Calculated properties

rhombohedral lithium niobium oxide Li7NbO6 (R3, #146) / r2SCAN meta-GGA / volume of the conventional unit cell (hexagonal axes, Z = 3): 385.6 Å³
monoclinic Al-Cu compound AlCu (P21/m, #11) / r2SCAN meta-GGA / volume of the conventional unit cell (4 atoms): 53.21 Å³ / volume per atom: 13.30 Å³
2H-InCuO2 (P63/mmc, #194) / DFT (PBEsol) / volume of the conventional unit cell (Z = 2): 110.8 Å³
hexagonal Sr-Ir-Zn compound SrIr3Zn2 (P6/mmm, #191) / DFT (PBEsol) / volume of the conventional unit cell: 103.4 Å³ / number of formula units Z: 1
orthorhombic manganese boride Mn3B4 (Immm, #71) / rev-vdW-DF2 / volume of the conventional unit cell (14 atoms): 110.2 Å³ / volume per atom: 7.870 Å³
trigonal ZrSeTe (P-3m1, #164) / r2SCAN+D3(BJ) / volume of the conventional unit cell (6 atoms): 169.6 Å³
rhombohedral Sb2Br3Cl3 (R3, #146) / PBE+D3 / volume of the conventional unit cell (hexagonal axes): 781.9 Å³ / number of formula units Z: 3
CeZr3O8 (Pm-3m) / DFT (PBE) / volume of the conventional unit cell (12 atoms): 141.0 Å³ / volume per atom: 11.75 Å³
tetragonal tantalum silicide Ta2Si (I4/mcm, #140) / DFT (PBEsol) / volume of the conventional unit cell (12 atoms): 189.8 Å³ / volume per atom: 15.82 Å³
cubic bismuth iron oxide Bi4Fe3O12 (I-43d, #220) / r2SCAN+U / volume of the conventional unit cell (76 atoms): 1092 Å³
rhombohedral SnSi5C6 (R3, #146) / MACE-MPA-0 (machine-learned potential) / volume of the conventional unit cell (hexagonal axes): 411.4 Å³ / number of atoms in the cell: 36 / volume per atom: 11.43 Å³
trigonal cesium sodium ruthenium fluoride CsNaRuF6 (P312, #149) / r2SCAN meta-GGA / volume of the conventional unit cell (9 atoms): 179.9 Å³
rhombohedral MgBiSrSbO6 (R3, #146) / r2SCAN+rVV10 / volume of the conventional unit cell (hexagonal axes, Z = 3): 380.1 Å³
cubic yttrium bromide YBr3 (Pm-3m, #221) / DFT (PBE) / volume of the conventional unit cell (Z = 1): 174.0 Å³
trigonal GaInNAs (P3m1, #156) / PET-OMat-S (machine-learned potential) / volume of the conventional unit cell: 78.03 Å³ / number of formula units Z: 1 / volume per atom: 19.51 Å³
trigonal lithium ytterbium aluminum fluoride LiYbAlF6 (P-31c, #163) / r2SCAN meta-GGA / volume of the conventional unit cell (Z = 2): 214.7 Å³